Simulation summary

We ran r²SCAN on Zn5Co2Zr4 (P2/m) and found that its magnetic moment per formula unit is 0.00 μB.
We ran r²SCAN on Gd3YO6 (Cmc21) and found that its magnetic moment per formula unit is 0.00 μB.
When SrCaNi2O4 (I4/mmm) is calculated with AM05, the magnetic moment per formula unit is 1.31 μB.
We ran r²SCAN+rVV10 on VTeS (P3m1) and found that its total spin moment per formula unit is 0.00 μB.
We ran PBE on SnCs4O4 (C2/c) and found that its net moment per formula unit is 0.00 μB.
We ran r²SCAN on VHfN2 (R3m) (remark: another spin order may be lower) and found that its magnetic moment is 1.49 μB per formula unit.
We ran r²SCAN+rVV10 on CuDyBaSe3 (Cmcm) (remark: 4f moments left out) and found that its net moment per formula unit is 0.00 μB.
We ran r²SCAN+rVV10 on Au2Ba5O8 (I4/mmm) and found that its total magnetic moment is 0.00 μB/formula unit.
We ran r²SCAN+U on MnLiP2O7 (C2) and found that its magnetic moment is 0.00 μB/formula unit.
We ran r²SCAN+D4 on AuSeF7 (P1) and found that its net magnetic moment per formula unit is 0.00 μB.
We ran PBE+D3 on Fe5Tb3O12 (Ia-3d) (remark: 4f moments left out) and found that its magnetic moment is 5.0 μB per formula unit.
We ran r²SCAN on InGd3 (Pm-3m) and found that its magnetic moment is 23.31 μB/formula unit.
When Fe3CrTi4 (P4/mmm) is calculated with r²SCAN, the total spin moment per formula unit is 0.00 μB.
We ran HSE12s on CoBaSiO6 (P312) (remark: not the ground state) and found that its magnetic moment is 3.00 μB/formula unit.
When C15 Co2Hf is calculated with optB88-vdW, the total magnetic moment is 0.35 μB/formula unit.
When NaBiS2 (R-3m) is calculated with r²SCAN+rVV10, the net magnetic moment per formula unit is 0.00 μB.
We ran r²SCAN on RhCaP (P2_13) and found that its net moment is 0.00 μB/formula unit.
We ran PBEsol+U on brannerite-type MnV2O6 (C2/m) and found that its magnetic moment is 5.00 μB per formula unit.
When Sn4In3Fe3 (Im-3m) is calculated with r²SCAN, the total magnetic moment per formula unit is 0.00 μB.
When ZrRuF8 (P2/m) is calculated with r²SCAN+rVV10 (remark: the magnetic order is undecided), the total magnetic moment is 2.0 μB per formula unit.
We ran PBE on Pd14Ni6Bi7 (R-3) and found that its magnetic moment is 0.00 μB per formula unit.
When Pt5MgP (P4/mmm) is calculated with r²SCAN, the magnetic moment is 0.00 μB/formula unit.
When Mn2K2STeSe (Cm) is calculated with PBEsol (remark: another spin order may be lower), the total magnetic moment is 10.00 μB/formula unit.
When ReCaBr6 (R-3) is calculated with r²SCAN+rVV10, the magnetic moment is 0.00 μB/formula unit.